When monoclinic AlO$_5$RuV (space group P2$_1$/c) is calculated with r2SCAN+U, the net moment per formula unit is 1.50 μB.
When CaIn2 (space group P63/mmc) is calculated with r2SCAN, the magnetic moment per formula unit is 0.00 μB.
We ran PBEsol on Ti3AuN (space group Pm-3m) and found that its total spin moment per formula unit is 0.58 μB.
We ran r2SCAN on calcite-type CCdO$_3$ and found that its net magnetic moment is 0.00 μB per formula unit.
When cubic Ag$_7$Br$_{48}$Cs$_{16}$Nd$_8$Sn (space group Fm$\bar{3}$m) is calculated with HSEsol (remark: 4f moments left out; the magnetic order is undecided), the net moment is 1.00 μB/formula unit.
When hexagonal LuN$_2$Ta (space group P6$_3$/mmc) is calculated with r2SCAN, the total magnetic moment is 0.00 μB per formula unit.
When rhombohedral BBe$_4$C$_3$NSi$_3$ (space group R3m) is calculated with r2SCAN, the total spin moment is 0.00 μB/formula unit.
We ran r2SCAN+rVV10 on NiV2Te5 (space group Cmcm) and found that its total spin moment is 0.00 μB/formula unit.
When Lu7Bi8AlO32 (space group C2, #5) is calculated with B3LYP, the total magnetic moment per formula unit is 0.00 μB.
We ran r2SCAN on cubic TiW$_2$ (space group Fd$\bar{3}$m) and found that its total magnetic moment is 0.00 μB/formula unit.
When tetragonal Al$_3$Co$_4$Si (space group P4/mmm) is calculated with PBEsol, the magnetic moment is 1.10 μB per formula unit.
When tetragonal Hf$_2$O$_6$Sn (space group P4$_2$/mnm) is calculated with r2SCAN+rVV10, the magnetic moment is 0.00 μB per formula unit.